Simulation summary

compound	space group	system	theory	result
C12H30N8O6Pt	P-1, #2	-	r2SCAN+rVV10	m_h at 15° to [001] 1.6 m_e; effective mass of holes at 15° to the ac-plane normal 12 m_e
SrSF	Cmce, #64	-	r2SCAN	energy above the hull (EAH) 13 meV per atom; cohesive energy per atom 4.80 eV per atom; calculated density 3.82 g/cm3
ZnTiN2	P3m1	-	r2SCAN	energy above the hull (EAH) 44 meV per atom; cohesive energy per atom 4.95 eV per atom; calculated density 5.54 g/cm3
cubic Na3AlH6	-	-	r2SCAN	band-gap shift per unit pressure 122 meV/GPa; computed hydrostatic deformation potential of the gap (dE_g/dlnV) -3.98 eV; bulk modulus 32.6 GPa
zircon-type YAsO4	I4_1/amd, #141	temperature: 600 K	r2SCAN	median phonon MFP for thermal transport 16 nm; median group speed of heat-conducting phonon modes 3.5 km s⁻¹; median phonon scattering time for heat-carrying modes 4.3 ps
ordered InAs0.8Sb0.2	I-4, #82	-	PET-OMat-S (machine-learned potential)	formation energy per atom -0.20 eV per atom
CuIn3P2S2	P-4m2, #115	-	r2SCAN	electronic part of the relative permittivity at the r²SCAN level 9.91
Cmcm ZrSi2 (001) deposited on P6_3/mmc BaAgP (0001), coincidence cell 2	-	-	r2SCAN+rVV10	shortest film–substrate distance 3.16 Å; interface dipole barrier 2.66 eV